DFT results

Task: estimate the r²SCANh+SOC result for rhombohedral Ag8SF6 in R-3 (+1.5% (10-10) biaxial strain, out-of-plane dimension fixed).
Answer: calculated minimum vertical band gap 1.121 eV, strain energy 3.077 meV atom⁻¹ and mean in-plane stress (negative in compression) 1.987 GPa

Q: What does r²SCAN+rVV10 give for Ba3PuSe7 in Imm2?
A: The depth of the opposite-spin VBM below the overall VBM is 0.18 eV and the energy separation between the spin-up and spin-down conduction band minima is 0.47 eV.

Task: estimate the r²SCAN result for the (001) surface plane of orthorhombic Rb2CdO2 in Pbcn (9.4 Å thin film).
Answer: surface energy σ 0.43 J/m2

Task: estimate the r²SCAN result for lakargiite (calcium zirconate).
Answer: lowest formation energy of an AB + BA antisite defect pair 1.96 eV

Q: What does r²SCAN give for monoclinic Bi2PdIrO8 in P2/m?
A: The theoretical density is 8.90 g/cm3.

Task: estimate the r²SCAN result for NbCo2B2 in I4/mmm.
Answer: average volume of niobium atoms by Bader partitioning 11.6 Å3, average volume of cobalt atoms by Bader partitioning 9.8 Å3 and average volume of boron atoms by Bader partitioning 8.3 Å3

Task: estimate the r²SCAN result for the (100) surface plane of tetragonal Mg4InSn5 in P4/mmm (terminated by 5 Sn, with Mg4In beneath).
Answer: electron work function 4.22 eV

Task: estimate the r²SCAN result for Hf4InGaP2 in P-6m2.
Answer: EFG tensor eigenvalue Vzz for In -21.9 ×10²¹ V/m², In-site field-gradient asymmetry parameter 0.00, size of the In NMR quadrupolar coupling CQ 408 MHz, position of the highest-frequency peak in the indium NQR spectrum 68.0 MHz, EFG tensor eigenvalue Vzz for Ga -12.9 ×10²¹ V/m² and Ga-site field-gradient asymmetry parameter 0.00

Q: What does r²SCAN+U+rVV10 give for rhombohedral Cs2AgMoCl6 in R-3m?
A: The paramagnetic Curie temperature θp is -4.3 K.

Task: estimate the r²SCAN result for monoclinic Zr5O3 in C2/c.
Answer: mean atomic volume 15.3 A^3/atom

Task: estimate the r²SCAN+rVV10 with HSE06 band edges result for a vertical In2Se3-tet/BiI3 heterostructure of monolayers.
Answer: electron barrier from BiI3 into In2Se3-tet 0.648 eV

Q: What does HSE06 give for tetragonal Al4Zr3O12 in P4/nbm?
A: The calculated smallest direct gap is 5.17 eV and the calculated E_gap with SO coupling is 5.17 eV.

Q: What does r²SCAN+rVV10 give for hexagonal lanthanum monoxide in P63/m?
A: The average volume of lanthanum atoms by Bader partitioning is 33.4 Å3 and the average volume of oxygen atoms by Bader partitioning is 16.5 Å3.

Q: What does r²SCAN+SOC give for electron carriers in hexagonal ScGaO3 in P63cm?
A: The (S²σ/τ)_max at T = 300 K is 2.6 ×10¹⁰ W/(m K² s) and the (S²σ/τ)_max at T = 900 K is 14 ×10¹⁰ W/(m K² s).

Task: estimate the HSE06 result for RaH2SiP4O14 in P-1.
Answer: calculated smallest direct gap 7.68 eV, calculated E_gap with SO coupling 7.68 eV and calculated minimum direct band gap with spin-orbit coupling 7.68 eV

Q: What does PBEsol give for tetragonal In4GeBi2S in I-42m (lattice fixed to that of In4GeSb2S)?
A: The lowest zone-centre optic mode frequency (negative when imaginary) is 17.02 1/cm.